First-principles data

SG4 gives KNa2Au3P2 (R-3m, #166) a conventional cell volume (hexagonal axes, 24 atoms) of 543.5 Å³.

r2SCAN+rVV10 gives PdNi4Cu4In3 (P3m1, #156) a cell volume V of 160.6 Å³ and a number of formula units Z of 1.

r²SCAN predicts that CaAu4Cd2 (I4/mmm, #139) has a cell volume V of 284.2 Å³ and a number of formula units Z of 2.

HISS gives RuIn3 (P42/mnm, #136) a volume of the conventional unit cell (16 atoms) of 351.6 Å³.

r2SCAN+U+rVV10 predicts that TlNiCrCl6 (P312, #149) has a conventional cell volume of 232.1 Å³ and a number of atoms in the cell of 9.

r²SCAN predicts that ilmenite ZnSnO3 has a unit cell volume (hexagonal axes) of 341.9 Å³ and a number of atoms in the cell of 30.

r2SCAN+rVV10 predicts that Mg4MnTe5 (I-4) has a cell volume V of 659.6 Å³, a number of atoms in the cell of 20 and a volume per atom of 32.98 Å³.

r²SCAN gives Ba2CaIn2Sb4 (C2/m) a unit cell volume of 606.1 Å³, a number of formula units Z of 2 and a volume per atom of 33.67 Å³.

r²SCAN gives LiIn2Si2N5 (P21, #4) a unit cell volume of 232.0 Å³ and a number of atoms in the cell of 20.

SCAN+rVV10 predicts that CaHF (P-43m, #215) has a unit cell volume (12 atoms) of 159.4 Å³ and a volume per atom of 13.28 Å³.

r²SCAN gives Li6CS (P-6m2, #187) a volume of the conventional unit cell (Z = 1) of 96.35 Å³.

r²SCAN gives Mo2IrRh (P4/mmm, #123) a unit-cell volume (4 atoms) of 58.46 Å³ and a volume per atom of 14.62 Å³.